DFT (r2SCAN) gives Mo3TaW (space group Cm) (-3.6% biaxial strain in the (001) plane) a longest Ta bond length in the first coordination shell of 2.893 Å and an out-of-plane strain ε⊥ for the (001) orientation of 4.573 %.